TiSi [Cmcm, No. 63] by PBEsol+DMFT → electronic specific heat coefficient 1.888 mJ/(mol K²)
CoSbTe3 [Pnma] by r2SCAN+rVV10 → energy above the convex hull 67 meV atom⁻¹, energy of cohesion 3.16 eV atom⁻¹, DOS at E$_F$ 0.03 per eV per atom, Sommerfeld parameter γ from the bare DOS at E$_F$ 0.40 mJ/(mol K²), density 7.13 g/cm³, E$_{form}$ (SOC) -0.093 eV atom⁻¹
Cu$_3$Pt$_4$Pd$_2$ [P3m1, No. 156] by DFT (r2SCAN) → energy above the convex hull 76 meV atom⁻¹, energy of cohesion 4.80 eV atom⁻¹, DOS at E$_F$ 0.84 per eV per atom, Sommerfeld parameter γ from the bare DOS at E$_F$ 17.91 mJ/(mol K²), density 15.29 g/cm³, E$_{form}$ (SOC) -0.056 eV atom⁻¹
SnRh$_3$ [P6$_3$/mmc, No. 194], constrained to the Ni$_3$Sn lattice by PBEsol+DMFT → electronic specific heat coefficient 8.628 mJ/(mol K²)
Heusler GaMnRu$_2$ by DFT (r2SCAN) → entropy of lattice vibrations at 50 K 5.6 J/(mol K), entropy of lattice vibrations at 100 K 29.2 J/(mol K), entropy of lattice vibrations at 200 K 78.0 J/(mol K), entropy of lattice vibrations at 298 K 113.2 J/(mol K), entropy of lattice vibrations at 600 K 180.0 J/(mol K), entropy of lattice vibrations at 1000 K 230.4 J/(mol K)
GaNi$_2$Sc$_4$Ge$_4$ [C2/m, No. 12] by DFT (r2SCAN) → energy above the convex hull 4 meV atom⁻¹, energy of cohesion 4.78 eV atom⁻¹, DOS at E$_F$ 0.35 per eV per atom, Sommerfeld parameter γ from the bare DOS at E$_F$ 9.1 mJ/(mol K²), density 5.94 g/cm³
In$_2$ScS$_4$ [Imma, No. 74] by DFT (r2SCAN) → entropy of lattice vibrations at 50 K 28.0 J/(mol K), entropy of lattice vibrations at 100 K 79.8 J/(mol K), entropy of lattice vibrations at 200 K 170.1 J/(mol K), entropy of lattice vibrations at 298 K 232.4 J/(mol K), entropy of lattice vibrations at 600 K 350.0 J/(mol K), entropy of lattice vibrations at 1000 K 438.2 J/(mol K)
AuAl2 with Fe on 3 of 7 Au sites by DFT (r2SCAN) (remark: it fails the test of stability) → reaction volume change ΔV/V$_0$ (elements → compound) 10.70 %, enthalpy of formation from the elements -0.2583 eV/atom, ΔE vs. competing phases 0.0959 eV/atom
Ni12CuSb3 [P4/mmm] by DFT (r2SCAN) → energy above the convex hull 34 meV atom⁻¹, energy of cohesion 4.27 eV atom⁻¹, DOS at E$_F$ 0.40 per eV per atom, Sommerfeld parameter γ from the bare DOS at E$_F$ 15.0 mJ/(mol K²), density 9.71 g/cm³, E$_{form}$ (SOC) -0.059 eV atom⁻¹
Ba2CeUAs4 [P2/m] by r2SCAN+rVV10 → energy above the convex hull 0.0 meV atom⁻¹, energy of cohesion 4.76 eV atom⁻¹, DOS at E$_F$ 0.81 per eV per atom, Sommerfeld parameter γ from the bare DOS at E$_F$ 15.20 mJ/(mol K²), density 6.48 g/cm³, E$_{form}$ (SOC) -1.389 eV atom⁻¹
MoV$_2$O$_6$ [P4$_2$/mnm, No. 136] by r2SCAN+U → energy above the convex hull 11 meV atom⁻¹, DOS at E$_F$ 0.17 per eV per atom, Sommerfeld parameter γ from the bare DOS at E$_F$ 3.69 mJ/(mol K²), density 5.22 g/cm³
CuNi$_5$P [P4/mmm, No. 123], constrained to the Pt$_5$CuP lattice by PBEsol+DMFT → electronic specific heat coefficient 34.538 mJ/(mol K²)
MgZrFe4 [F-43m] by PBEsol+DMFT → electronic specific heat coefficient 102.42 mJ/(mol K²)
MnYB$_4$ [Pbam, No. 55] by DFT (r2SCAN) → energy above the convex hull 0.0 meV atom⁻¹, energy of cohesion 6.01 eV atom⁻¹, DOS at E$_F$ 0.26 per eV per atom, Sommerfeld parameter γ from the bare DOS at E$_F$ 3.66 mJ/(mol K²), density 5.33 g/cm³
SnCoTeO$_6$ [P$\bar{3}$1c, No. 163] by r2SCAN+U → heat capacity C$_v$ at 50 K 22.5 J/(mol K), heat capacity C$_v$ at 100 K 62.1 J/(mol K), heat capacity C$_v$ at 200 K 126.0 J/(mol K), heat capacity C$_v$ at 298 K 164.7 J/(mol K), heat capacity C$_v$ at 600 K 206.1 J/(mol K), heat capacity C$_v$ at 1000 K 217.8 J/(mol K)
OsWTa$_3$B$_2$ [Amm2, No. 38] by a learned potential, harmonic, at constant volume, on a structure that the potential relaxed and DFT didn't → harmonic heat capacity at 298 K by a learned potential 145.6 J/(mol K)